DFT results

r2SCAN+rVV10 run on PdSe(001) [P42/mbc]/WSe2(0001) [P63/mmc] finished: work of separation = 0.515 J/m², shortest distance across = 2.52 Å, interface dipole = 0.694 eV
r2SCAN+rVV10 run on CsF(100) [Fm-3m]/BaZrO3(100) [Pm-3m] finished: work of separation = 1.64 J/m², shortest distance across = 2.20 Å, interface dipole = -1.76 eV
r2SCAN+rVV10 run on TaB2(0001) [P6/mmm]/ZrNi3(0001) [P63/mmc] finished: work of separation = 4.91 J/m², shortest distance across = 2.42 Å, contact potential = 0.22 eV
r2SCAN+rVV10 run on GaAs(100) [F-43m]/KTaO3(100) [Pm-3m], lattice match 2 finished: work of separation = 0.777 J/m², shortest distance across = 1.92 Å, interface dipole = 2.97 eV
r2SCAN+rVV10 run on KPrS2(10-14) [R-3m]/InGaAs2(100) [P-4m2] [zincblende (110)] finished: work of separation = 0.57 J/m², shortest distance across = 2.65 Å, interface dipole = -1.21 eV
r2SCAN+rVV10 run on CaHBr(001) [P4/nmm]/Ge(110) [Fd-3m], lattice match 2 finished: work of separation = 0.215 J/m², shortest distance across = 3.63 Å, interface dipole = -0.0660 eV
r2SCAN+rVV10 run on RuB2(110) [Pmmn]/Fe3Al(100) [Fm-3m] finished: work of separation = 4.18 J/m², shortest distance across = 2.02 Å, contact potential = 1.35 eV
r2SCAN+rVV10 run on BaI2(100) [Pnma]/SrO(100) [Fm-3m] finished: work of separation = 0.202 J/m², shortest distance across = 3.51 Å, interface dipole = -0.0226 eV
r2SCAN+rVV10 run on Fm-3m HfN(100) on Pnma BaSi2O5(100) (remark: this method failed a lab check: work of separation) finished: work of separation = 0.40 J/m²
r2SCAN+rVV10 run on CuZn(110) in contact with C49-type TiSi2(111) finished: work of separation = 2.17 J/m², work of adhesion (at most twice the metal's surface energy) = 2.17 J/m², contact angle = 70 degrees, spacing = 1.83 Å
r2SCAN+rVV10 run on Sb(0001) [R-3m]/Y2C(0001) [R-3m] finished: work of separation = 1.72 J/m², shortest distance across = 2.96 Å, contact potential = 0.275 eV
r2SCAN+rVV10 run on NdSb(100) [Fm-3m]/BaPd(010) [Cmcm] finished: work of separation = 0.85 J/m², shortest distance across = 3.41 Å, contact potential = 1.82 eV
r2SCAN+rVV10 run on Bi2Se3(0001) [R-3m]/Ag2O3(110) [Fdd2] finished: work of separation = 1.16 J/m², shortest distance across = 1.72 Å, interface dipole = -1.41 eV
r2SCAN+rVV10 run on Ag2O(110) [Pn-3m]/SiO2(01-11) [P3221] finished: work of separation = 1.60 J/m², shortest distance across = 1.61 Å, interface dipole = -1.34 eV
r2SCAN+rVV10 run on SiS2(010) [Ibam]/InN(10-10) [P63mc] finished: work of separation = 0.375 J/m², shortest distance across = 2.94 Å, interface dipole = -0.835 eV
r2SCAN+rVV10 run on NiAl(110) in contact with Nb-terminated NbB2(0001) finished: work of separation = 4.38 J/m², work of adhesion (at most twice the metal's surface energy) = 4.00 J/m², contact angle = 0 degrees, spacing = 2.13 Å
r2SCAN+rVV10 run on Fm-3m Au(110) on Cmc21 K2S3(100), fit 2 (remark: this method failed a lab check: work of separation) finished: work of separation = 0.888 J/m²
r2SCAN+rVV10 run on Li(110) [Im-3m]/TiSb2(110) [I4/mcm] finished: work of separation = 1.81 J/m², shortest distance across = 2.63 Å, contact potential = -1.45 eV
r2SCAN+rVV10 run on La2Hf2O7(110) [Fd-3m]/SrMg2As2(0001) [P-3m1] finished: work of separation = 0.86 J/m², shortest distance across = 1.99 Å, interface dipole = -0.92 eV
r2SCAN+rVV10 run on P4/mmm MnPt(110) on P-3m1 PtSe2(0001) finished: work of separation = 1.48 J/m², shortest distance across = 2.44 Å, contact potential = -0.35 eV
r2SCAN+rVV10 run on La2SiO5(010) [P21/c]/Zn2V2O7(021) [C2/m] finished: work of separation = 1.09 J/m², shortest distance across = 1.88 Å, interface dipole = -0.98 eV
r2SCAN+rVV10 run on Nb(110) [Im-3m]/Sb(0001) [R-3m] finished: work of separation = 2.35 J/m², shortest distance across = 2.73 Å, contact potential = 0.330 eV
r2SCAN+rVV10 run on Ta(110) [Im-3m]/AlF3(10-14) [R-3c], lattice match 2 (remark: this method failed a lab check: work of separation) finished: work of separation = 0.969 J/m²
r2SCAN+rVV10 run on Si(100) [Fd-3m]/MgO(100) [Fm-3m] finished: work of separation = 0.66 J/m², shortest distance across = 1.73 Å, interface dipole = 2.03 eV